Computed values

CsMoF5 (C2/c) / r2SCAN+U / net magnetic moment μ: 0.00 Bohr magnetons per atom
LiBaAs (P-6m2) / HSEsol / net magnetic moment μ: 0.00 Bohr magnetons per atom
Y2Ni3Zn (Fmmm) / DFT (r2SCAN) / net magnetic moment μ: 0.08 Bohr magnetons per atom
LuGaO3 (P63cm) / r2SCAN+rVV10 / net magnetic moment μ: 0.00 Bohr magnetons per atom
Rb2Ag2NpSe4 (C2/m) / r2SCAN+rVV10 / net magnetic moment μ: 0.00 Bohr magnetons per atom
Ag3Ga (P-6m2) / DFT (r2SCAN) / net magnetic moment μ: 0.00 Bohr magnetons per atom
CaEu2Ag3Pb3 (P-6m2) / DFT (r2SCAN) / net magnetic moment μ: 0.00 Bohr magnetons per atom
Mg4Co (Ibam) / WC / net magnetic moment μ: 0.19 Bohr magnetons per atom
KEuSiS4 (P21) / rev-vdW-DF2 / net magnetic moment μ: 0.86 Bohr magnetons per atom
RbCaUBr6 (P-31c) / r2SCAN+U / net magnetic moment μ: 0.33 Bohr magnetons per atom
Ca5Cu2Rh2O12 (P1) / r2SCAN+U / net magnetic moment μ: 0.00 Bohr magnetons per atom
Fe5PtPdNi3 (P4mm), (110) surface, d_slab = 7.3 Å / hybrid DFT (HSE06) / net magnetic moment μ: 1.92 Bohr magnetons per atom
RbCr3S5 (C2/m) / DFT (r2SCAN) / net magnetic moment μ: 0.00 Bohr magnetons per atom
ScAu15 (Im-3m) / DFT (r2SCAN) / net magnetic moment μ: 0.00 Bohr magnetons per atom
SrMnNiGa2 (C2) / DFT (r2SCAN) / net magnetic moment μ: 0.69 Bohr magnetons per atom
Mg3Mn2Ga (Fd-3m) / DFT (r2SCAN) / net magnetic moment μ: 0.00 Bohr magnetons per atom